Simulation summary

RbPdF3 in Pm-3m by DFT-r2SCAN -> electron effective mass 1.70 m₀
monoclinic AsP3 in Pm by r2SCAN+rVV10 -> electron effective mass 0.15 m₀
NaK5P2 in P3m1 by DFT-r2SCAN -> electron effective mass 0.17 m₀
BiCrGeO6 in P42nm by r2SCAN+U -> electron effective mass 0.34 m₀